DFT results

According to r²SCAN+rVV10, CdBiAs [P1] has a cell volume of 164.2 Å³ and a number of formula units Z of 2. According to r²SCAN+rVV10, trigonal Cs-Hg compound Cs₂Hg [P-3m1, trigonal] has a cell volume of 209.6 Å³, a number of formula units Z of 1 and a volume per atom of 69.86 Å³. According to SevenNet-0 (machine-learned potential), tetragonal barium lead oxide Ba₄PbO₅ [I4, tetragonal] has a cell volume of 430.0 Å³, a number of formula units Z of 2 and a volume per atom of 21.50 Å³. According to GGA-PBEsol, La2CrReN6 [Fm-3m] has a cell volume of 459.2 Å³, a number of atoms in the cell of 40 and a volume per atom of 11.48 Å³. According to EAM (force field), monoclinic Ag-Al compound Ag₅Al₃ [C2/m, monoclinic] (remark: doubtful: it relaxed to a cell whose proportions differ from the given one's by over 8%) has a cell volume (Z = 2) of 267.7 Å³. According to r²SCAN+rVV10, trigonal cesium gallium hafnium chloride CsGaHfCl₆ [P-31c, trigonal] has a cell volume (18 atoms) of 634.5 Å³ and a volume per atom of 35.25 Å³. At the GGA-PBEsol level, In3AlO6 [R3] shows a cell volume (hexagonal axes, 30 atoms) of 346.3 Å³. At the PET-OMAD-S (machine-learned potential) level, hexagonal calcium gold arsenide CaAuAs [P6₃mc, hexagonal] shows a cell volume (6 atoms) of 130.7 Å³. According to r²SCAN, tetragonal Ag-Zn-Sn compound Ag₄ZnSn [P4/mmm, tetragonal] has a cell volume of 108.6 Å³, a number of formula units Z of 1 and a volume per atom of 18.10 Å³. At the r²SCAN level, tetragonal zirconium molybdenum carbide ZrMoC₂ [P4/mmm, tetragonal] shows a cell volume of 46.32 Å³ and a number of formula units Z of 1. At the rev-vdW-DF2 level, hexagonal S4 Se2 Ta2 W1 [P-6m2, hexagonal] shows a cell volume of 182.0 Å³, a number of atoms in the cell of 9 and a volume per atom of 20.22 Å³. At the GGA-PBEsol level, trigonal magnesium thallium bismuth chloride MgTlBiCl₆ [P312, trigonal] shows a cell volume of 271.8 Å³, a number of atoms in the cell of 9 and a volume per atom of 30.20 Å³. At the r²SCAN level, tetragonal Cl1 F2 Sc1 [P4/mmm, tetragonal] shows a cell volume of 80.48 Å³ and a number of formula units Z of 1. At the GFN1-xTB (tight binding) level, ZrPt2Se6 [P-3m1] (remark: doubtful: it relaxed to a cell whose proportions differ from the given one's by over 8%) shows a cell volume of 182.2 Å³ and a number of atoms in the cell of 9. According to r²SCAN, monoclinic F5 Gd3 O1 S1 [Pm, monoclinic] has a cell volume of 291.2 Å³ and a number of formula units Z of 2. According to r²SCAN, trigonal lutetium scandium nitride LuScN₂ [P3m1, trigonal] has a cell volume (Z = 3) of 147.9 Å³ and a volume per atom of 12.33 Å³. According to WC, GeSb2S4 [I-4m2] has a cell volume of 321.4 Å³ and a number of atoms in the cell of 14. At the GGA-PBEsol level, rhombohedral platinum bismuth antimonide Pt₄Bi₃Sb₅ [R3, rhombohedral] shows a cell volume (hexagonal axes, 36 atoms) of 847.1 Å³ and a volume per atom of 23.53 Å³. At the GGA-PBEsol level, rhombohedral As1 S1 Sb1 Te2 [R3m, rhombohedral] shows a cell volume (hexagonal axes) of 391.8 Å³, a number of atoms in the cell of 15 and a volume per atom of 26.12 Å³. At the r²SCAN+U level, monoclinic strontium zinc cobalt oxide Sr₂ZnCoO₄ [P2₁/c, monoclinic] shows a cell volume (32 atoms) of 440.3 Å³ and a volume per atom of 13.76 Å³. At the GGA-PBEsol level, triclinic ruthenium arsenide RuAs₃ [P-1, triclinic] shows a cell volume of 288.1 Å³ and a number of formula units Z of 4. According to GGA-PBEsol, β-mercury sulfide has a cell volume of 204.2 Å³, a number of formula units Z of 4 and a volume per atom of 25.53 Å³. At the GGA-PBE level, rhombohedral silver chloride Ag₂Cl₃ [R-3c, rhombohedral] shows a cell volume (hexagonal axes) of 707.9 Å³, a number of formula units Z of 6 and a volume per atom of 23.60 Å³. According to r²SCAN, monoclinic titanium palladium copper arsenide Ti₃Pd₂Cu₂As₄ [Pm, monoclinic] has a cell volume of 177.8 Å³ and a number of atoms in the cell of 11.